| formula | symmetry | method | intraband plasma frequency [eV] | vF,rms [×10⁵ m/s] | ρ0λ product [×10⁻¹⁶ Ω m²] | smallest principal plasma frequency [eV] | ωp,max [eV] | electrical resistivity times electron mean free path (ρ·λ) for transport along the best axis [×10⁻¹⁶ Ω m²] |
|---|---|---|---|---|---|---|---|---|
| Hf2BSe | R-3m | DFT-r2SCAN | 4.61 | 6.87 | 15.9 | 1.86 | 5.49 | 11.3 |